Computed values

| formula | symmetry | functional | result |
|---|---|---|---|
| wurtz-kesterite ZnAg2SiS4 | - | r2SCAN+rVV10 | conventional cell volume 328.6 Å³; number of formula units Z 2; volume per atom 20.54 Å³ |
| monoclinic NiPdGe2 | P21/m | GGA-PBEsol | conventional cell volume (Z = 2) 116.0 Å³ |
| rock-salt PbSe | Fm-3m | r2SCAN+rVV10 | conventional cell volume (8 atoms) 231.5 Å³; volume per atom 28.94 Å³ |
| rhombohedral BaTiO3 | R3m | r²SCAN | conventional cell volume (hexagonal axes) 194.8 Å³; number of atoms in the cell 15 |
| KYHf2O6 | Amm2 | GGA-PBEsol | conventional cell volume (20 atoms) 271.2 Å³ |
| tetragonal Co4Rh | I4/m | GGA-PBEsol | conventional cell volume (Z = 2) 111.9 Å³; volume per atom 11.19 Å³ |
| monoclinic NbTa5C2N4 | Cm | r²SCAN | conventional cell volume 280.0 Å³; number of atoms in the cell 24; volume per atom 11.67 Å³ |
| Li2BiNbO6 | R3 | GGA-PBEsol | conventional cell volume (hexagonal axes) 330.7 Å³; number of formula units Z 3; volume per atom 11.02 Å³ |
| B2 ruthenium monosilicide | - | PET-MAD-S 1.6 (machine-learned potential) | conventional cell volume 24.74 Å³; number of atoms in the cell 2 |
| rhombohedral ZnCuNiY | R3m | SevenNet-l3i5 (machine-learned potential) | conventional cell volume (hexagonal axes, Z = 3) 206.8 Å³ |
| monoclinic Zr4Si3Ge | P2/m | rev-vdW-DF2 | conventional cell volume (8 atoms) 149.6 Å³ |
| rhombohedral MoTiC | R3m | RPBE | conventional cell volume (hexagonal axes, Z = 3) 117.1 Å³ |